* CaCoSi₄O₁₀ in Ccce, no. 68: r2SCAN+U depth of the other spin channel's band edge below the valence band maximum 0.33 eV, energy separation between the spin-up and spin-down conduction band minima 0.79 eV
* Ra₂GdNpO₆ in Fm3̄m, no. 225: r2SCAN+U depth of the other spin channel's band edge below the valence band maximum 1.64 eV, energy separation between the spin-up and spin-down conduction band minima 0.59 eV
* Rb₂LiPuCl₆ in Fm3̄m, no. 225: r2SCAN+U depth of the other spin channel's band edge below the valence band maximum 1.74 eV, energy separation between the spin-up and spin-down conduction band minima 1.67 eV
* Tl₂V₃Br₈ in C2/m, no. 12: r2SCAN+U+rVV10 depth of the other spin channel's band edge below the valence band maximum 0.18 eV, energy separation between the spin-up and spin-down conduction band minima 0.08 eV
* TlIr₂F₁₁ in Ibam, no. 72: DFT-r2SCAN depth of the other spin channel's band edge below the valence band maximum 0.60 eV, energy separation between the spin-up and spin-down conduction band minima 2.12 eV
* Cs₂Sc₂PaTe₆ in C2/m, no. 12: r2SCAN+rVV10 depth of the other spin channel's band edge below the valence band maximum 0.77 eV, energy separation between the spin-up and spin-down conduction band minima 0.08 eV
* Cs₂CrF₆ in Fm3̄m, no. 225: r2SCAN+U depth of the other spin channel's band edge below the valence band maximum 1.66 eV, energy separation between the spin-up and spin-down conduction band minima 1.49 eV
* BaMoF₇ in P2₁/c, no. 14: r2SCAN+U depth of the other spin channel's band edge below the valence band maximum 0.56 eV, energy separation between the spin-up and spin-down conduction band minima 0.55 eV
* Li₂Mn₂OF₆ in P1̄, no. 2: r2SCAN+U depth of the other spin channel's band edge below the valence band maximum 1.61 eV, energy separation between the spin-up and spin-down conduction band minima 2.05 eV
* Rb₂Li₂RhO₄ in C2/m, no. 12: DFT-r2SCAN depth of the other spin channel's band edge below the valence band maximum 0.24 eV, energy separation between the spin-up and spin-down conduction band minima 1.30 eV
* Ra₂NpS₄ in Pbam, no. 55: r2SCAN+rVV10 depth of the other spin channel's band edge below the valence band maximum 0.78 eV, energy separation between the spin-up and spin-down conduction band minima 0.92 eV
* LiGd(CO₃)₂ in C2/c, no. 15: DFT-r2SCAN depth of the other spin channel's band edge below the valence band maximum 0.14 eV, energy separation between the spin-up and spin-down conduction band minima 1.25 eV
* HgMn₅Cl₁₂ in C2/m, no. 12: r2SCAN+U+rVV10 depth of the other spin channel's band edge below the valence band maximum 0.04 eV, energy separation between the spin-up and spin-down conduction band minima 0.08 eV
* NaCaNpCl6 in P-31c: r2SCAN+U depth of the other spin channel's band edge below the valence band maximum 2.00 eV, energy separation between the spin-up and spin-down conduction band minima 0.84 eV
* AlNpF6 in Fm-3m: r2SCAN+U depth of the other spin channel's band edge below the valence band maximum 4.63 eV, energy separation between the spin-up and spin-down conduction band minima 0.30 eV
* NaGdRe₄O₁₆·4H₂O in P4̄n2, no. 118: DFT-r2SCAN depth of the other spin channel's band edge below the valence band maximum 0.00 eV, energy separation between the spin-up and spin-down conduction band minima 0.01 eV
* NpO₂(NO₃)₂·3H₂O in P1̄, no. 2: r2SCAN+rVV10 depth of the other spin channel's band edge below the valence band maximum 1.02 eV, energy separation between the spin-up and spin-down conduction band minima 0.48 eV
* CeBr₂F in R3m, no. 160: r2SCAN+rVV10 depth of the other spin channel's band edge below the valence band maximum 1.85 eV, energy separation between the spin-up and spin-down conduction band minima 0.87 eV
* CaBiMnO₅ in P2₁/c, no. 14: r2SCAN+U depth of the other spin channel's band edge below the valence band maximum 1.02 eV, energy separation between the spin-up and spin-down conduction band minima 0.82 eV
* Mn₂FeTi₃(PO₄)₆ in R3, no. 146: r2SCAN+U depth of the other spin channel's band edge below the valence band maximum 1.70 eV, energy separation between the spin-up and spin-down conduction band minima 0.01 eV
* BiV₅O₁₀ in C2/m, no. 12: r2SCAN+U depth of the other spin channel's band edge below the valence band maximum 0.22 eV, energy separation between the spin-up and spin-down conduction band minima 1.03 eV
* Rb₄NaPu₃O₁₂ in C2/m, no. 12: r2SCAN+U depth of the other spin channel's band edge below the valence band maximum 0.58 eV, energy separation between the spin-up and spin-down conduction band minima 0.36 eV
* Tutton salt (NH₄)₂Be₂NiF₈·6H₂O: r2SCAN+U+rVV10 depth of the other spin channel's band edge below the valence band maximum 0.37 eV, energy separation between the spin-up and spin-down conduction band minima 0.20 eV
* C20H16N14Ni in P-1: r2SCAN+rVV10 depth of the other spin channel's band edge below the valence band maximum 0.40 eV, energy separation between the spin-up and spin-down conduction band minima 0.04 eV
* Tutton salt Rb₂Ni(SeO₄)₂·6H₂O: r2SCAN+U depth of the other spin channel's band edge below the valence band maximum 0.33 eV, energy separation between the spin-up and spin-down conduction band minima 0.01 eV
* RbIn₂CrBr₆ in P2₁/c, no. 14: r2SCAN+U+rVV10 depth of the other spin channel's band edge below the valence band maximum 0.04 eV, energy separation between the spin-up and spin-down conduction band minima 1.42 eV
* Cs2Hg2UBr6 in C2/m: r2SCAN+rVV10 depth of the other spin channel's band edge below the valence band maximum 0.57 eV, energy separation between the spin-up and spin-down conduction band minima 0.85 eV